DFT results

With r²SCAN+rVV10, we obtain for NaPbMgCl6 (space group P-31c) a magnitude of the Pb spin magnetic moment with spin-orbit coupling of 0.20 Bohr magnetons and a total spin magnetic moment with spin-orbit coupling of 1.00 μB per formula unit.
Calculations on CrTaO4 (space group C2/m) with r²SCAN+U yield a magnitude of the Cr spin magnetic moment with spin-orbit coupling of 2.38 Bohr magnetons.
With r2SCAN, we obtain for tetragonal Tl2YEu (space group P4/mmm, tetragonal) a magnitude of the Eu spin magnetic moment with spin-orbit coupling of 6.90 Bohr magnetons and a total spin magnetic moment with spin-orbit coupling of 7.00 μB per formula unit.
Calculations on rhombohedral PuYAs2 (space group R-3m, rhombohedral) with r2SCAN yield a magnitude of the Pu spin magnetic moment with spin-orbit coupling of 4.58 Bohr magnetons.
Calculations on monoclinic NpK2CsCl6 (space group P2_1/c, monoclinic) with r²SCAN+U yield a magnitude of the Np spin magnetic moment with spin-orbit coupling of 3.58 Bohr magnetons and a total spin magnetic moment with spin-orbit coupling of 3.88 μB per formula unit.